According to LDA, Nb2Sn3Ti3 (#193) has an enthalpy of formation of -0.29 eV atom⁻¹.
At the r2SCAN+U level, MnO (#38) shows an enthalpy of formation of -1.92 eV atom⁻¹. When MnO (cubic, Fm-3m) is measured, the formation enthalpy is -385.1 kJ/mol (298 K).
According to r2SCAN+rVV10, BrSbSr2 (#166) has an enthalpy of formation of -1.70 eV atom⁻¹.
According to r2SCAN+rVV10, ISiTh (#164) has an enthalpy of formation of -1.08 eV atom⁻¹.